Calculated properties

PBEsol+DMFT predicts that As4 Ir1 Ni1 Ru2 Sr2 (space group C222) (-1.2% biaxial strain parallel to (010)) has an electronic specific heat coefficient C_el/T of 16.24 mJ/(mol K²).

PBEsol+DMFT predicts that the (100) intermetallic TiAgIn surface (space group C2/m) (7.1 Å thick) has an electronic specific heat coefficient C_el/T of 13.860 mJ/(mol K²).

PBEsol+DMFT predicts that C15 ZrCo2 (space group Fd-3m) (-1.6% uniaxial strain along [001]) has an electronic specific heat coefficient C_el/T of 13.212 mJ/(mol K²).

PBEsol+DMFT predicts that vanadium tungsten oxide (VW₃O₈) (space group Imm2) has an electronic specific heat coefficient C_el/T of 14.92 mJ/(mol K²).

PBEsol+DMFT gives yttrium cobalt boride (YCo₃B₂) (space group P6/mmm) an electronic specific heat coefficient C_el/T of 9.006 mJ/(mol K²). In the lab, YCo3B2 (P6/mmm) shows a Sommerfeld coefficient of 13.92 mJ/(mol K²) (specific heat).

PBEsol+DMFT gives the (101) intermetallic Y₅Pd₄In surface (space group P4/mmm) (6.9 Å thick) an electronic specific heat coefficient C_el/T of 16.44 mJ/(mol K²).

PBEsol+DMFT predicts that molybdenum tungsten nickel silicide (MoW₃NiSi₇) (space group Pmm2) has an electronic specific heat coefficient C_el/T of 18.42 mJ/(mol K²).

PBEsol+DMFT predicts that a (111)-cut slab of intermetallic Sr₂Rh (t ≈ 8 Å, outermost Sr atoms replaced with La) has an electronic specific heat coefficient C_el/T of 8.970 mJ/(mol K²).

PBEsol+DMFT gives 1T-VS2 (space group P-3m1) (-1% biaxial strain in the (10-10) plane) an electronic specific heat coefficient C_el/T of 7.227 mJ/(mol K²).

PBEsol+DMFT predicts that intermetallic TaWCo₆ (space group Pmm2) has an electronic specific heat coefficient C_el/T of 46.200 mJ/(mol K²).

PBEsol+DMFT predicts that TiSnTaS6 (space group R3) has an electronic specific heat coefficient C_el/T of 4.005 mJ/(mol K²).

PBEsol+DMFT gives WFe2Ni (space group P4/mmm) (at 5 GPa) an electronic specific heat coefficient C_el/T of 20.160 mJ/(mol K²).

PBEsol+DMFT predicts that La3Ag2NiSn3 (space group P-62m) has an electronic specific heat coefficient C_el/T of 14.022 mJ/(mol K²).

PBEsol+DMFT gives the (100) intermetallic Ir₂Co surface (space group C2/m) (4.7 Å thick) an electronic specific heat coefficient C_el/T of 28.653 mJ/(mol K²).

PBEsol+DMFT predicts that cobalt sulfide (Co₂S) (space group Cmcm) (at 2 GPa) has an electronic specific heat coefficient C_el/T of 7.878 mJ/(mol K²).

PBEsol+DMFT gives intermetallic V₂Fe₃Al (space group P4/mmm) an electronic specific heat coefficient C_el/T of 34.740 mJ/(mol K²).

PBEsol+DMFT predicts that intermetallic PtNi₃Cu₂ (space group P3̄m1) has an electronic specific heat coefficient C_el/T of 48.666 mJ/(mol K²).

PBEsol+DMFT gives intermetallic La₂IrRu₂Ni (space group C2/m) an electronic specific heat coefficient C_el/T of 15.996 mJ/(mol K²).

PBEsol+DMFT predicts that strontium nickel copper antimonide (Sr₂NiCuSb₂) (space group P6̄m2) (-1.2% biaxial strain parallel to (0001)) has an electronic specific heat coefficient C_el/T of 10.842 mJ/(mol K²).

PBEsol+DMFT gives Ba2PdNiSb2 (space group P-6m2) (-1.2% biaxial strain in the (0001) plane) an electronic specific heat coefficient C_el/T of 29.964 mJ/(mol K²).

PBEsol+DMFT predicts that intermetallic NbCo₄Ag (space group F4̄3m) has an electronic specific heat coefficient C_el/T of 43.932 mJ/(mol K²).

PBEsol+DMFT gives Sc3CoIn2 (space group P4/mmm) (+2.4% biaxial strain in the (110) plane) an electronic specific heat coefficient C_el/T of 16.692 mJ/(mol K²).

PBEsol+DMFT gives the (101̄0) intermetallic IrNi₅ surface (space group P6̄2m) (7.5 Å thick) an electronic specific heat coefficient C_el/T of 68.28 mJ/(mol K²).

PBEsol+DMFT gives B11 TiAu (space group P4/nmm) an electronic specific heat coefficient C_el/T of 2.916 mJ/(mol K²).

PBEsol+DMFT predicts that Co2 Ge1 Si1 Sr1 (space group I4mm) has an electronic specific heat coefficient C_el/T of 5.565 mJ/(mol K²).

PBEsol+DMFT gives lanthanum cobalt arsenide (LaCoAs) (space group I4₁md) (keeping the LaPtAs lattice) an electronic specific heat coefficient C_el/T of 18.156 mJ/(mol K²).

PBEsol+DMFT predicts that CrMoB3 (space group C2/m) (2 + 2 superlattice) has an electronic specific heat coefficient C_el/T of 11.965 mJ/(mol K²).

PBEsol+DMFT predicts that potassium hafnium titanium sulfide (K₄Hf₃TiS₈) (space group R3̄m) has an electronic specific heat coefficient C_el/T of 29.70 mJ/(mol K²).

PBEsol+DMFT predicts that intermetallic WCo₇ (space group Fm3̄m) has an electronic specific heat coefficient C_el/T of 67.296 mJ/(mol K²).

PBEsol+DMFT gives TiF (space group R-3m) (at 6 GPa) an electronic specific heat coefficient C_el/T of 1.668 mJ/(mol K²).

PBEsol+DMFT predicts that TaRhRu2 (space group I-4m2) has an electronic specific heat coefficient C_el/T of 10.040 mJ/(mol K²).

PBEsol+DMFT predicts that Ge1 Mo2 Si7 W2 (space group I4mm) has an electronic specific heat coefficient C_el/T of 2.30 mJ/(mol K²).